Calculated properties

Formula & Space group & Method & Result \\
\hline
Cs₂Zn₃N₂Te & No. 191 & DFT (LDA) & unit cell volume 222.0 Å³; number of formula units Z 1; volume per atom 27.76 Å³ \\
GaSnF₇ & No. 20 & r2SCAN+U+rVV10 & unit cell volume (Z = 4) 429.8 Å³; volume per atom 11.94 Å³ \\
RuCoNiGe₆ & No. 156 & PET-MAD-S 1.6 (machine-learned potential) & unit cell volume (Z = 1) 139.1 Å³ \\
Li₂MgMn₃N₃ & No. 11 & DFT (r2SCAN) & unit cell volume 194.2 Å³; number of formula units Z 2 \\
antifluorite Mg₂Sn & No. 225 & DFT (PBE) & unit cell volume (Z = 4) 315.9 Å³ \\
sulvanite-type Cu3TaSe4 & P-43m & hybrid DFT (HSE06) & unit cell volume 190.2 Å³; number of formula units Z 1; volume per atom 23.77 Å³ \\
Ba2InSnAs & P21/m & MACE-MPA-0 (machine-learned potential) & unit cell volume (Z = 2) 386.8 Å³ \\
ZrCd & No. 129 & DFT (r2SCAN) & unit cell volume (4 atoms) 87.24 Å³ \\
CoNiSi₄ & No. 129 & DFT (PBEsol) & unit cell volume (12 atoms) 153.0 Å³; volume per atom 12.75 Å³ \\
Ni₅Cu & No. 38 & DFT (r2SCAN) & unit cell volume (Z = 2) 128.2 Å³ \\
Ni4B3 & Pnma & optB86b-vdW & unit cell volume (28 atoms) 233.5 Å³ \\
BaSr₃O₃ & No. 44 & hybrid DFT (HSE06) & unit cell volume (Z = 4) 775.1 Å³ \\
Ac2NiFeO6 & I4/m & r2SCAN+U & unit cell volume (20 atoms) 246.0 Å³ \\
RbK₂NaBr₄ & No. 63 & r2SCAN+rVV10 & unit cell volume (32 atoms) 1140 Å³; volume per atom 35.62 Å³ \\
Ba₂TeF₂ & No. 139 & r2SCAN+rVV10 & unit cell volume 263.7 Å³; number of atoms in the cell 10; volume per atom 26.37 Å³ \\
SrZnSnSe₄ & No. 43 & DFT (r2SCAN) & unit cell volume 6373 Å³; number of atoms in the cell 224; volume per atom 28.45 Å³ \\
SmCoSi₂ & No. 63 & DFT (r2SCAN) & unit cell volume (Z = 4) 266.6 Å³; volume per atom 16.66 Å³ \\
FeB-type TiSi & Pnma & SevenNet-l3i5 (machine-learned potential) & unit cell volume 119.4 Å³; number of atoms in the cell 8; volume per atom 14.92 Å³ \\
C₈H₆Se₂ & No. 14 & DFT (LDA) & unit cell volume 354.1 Å³; number of atoms in the cell 32 \\
Fr3La(AsO4)2 & P-3m1 & DFT (r2SCAN) & unit cell volume (Z = 1) 293.0 Å³ \\
ordered Ta₁.₅Nb₁.₅Pb & No. 155 & DFT (PBE) & unit cell volume (hexagonal axes, 24 atoms) 465.4 Å³ \\
BaSr2CrF8 & P-1 & r2SCAN+U & unit cell volume 197.6 Å³; number of formula units Z 1 \\
TiSiGe & No. 13 & SevenNet-0 (machine-learned potential) & unit cell volume (12 atoms) 182.1 Å³ \\
polar corundum FeGaO₃ & - & r2SCAN+U & unit cell volume (hexagonal axes) 297.6 Å³; number of atoms in the cell 30 \\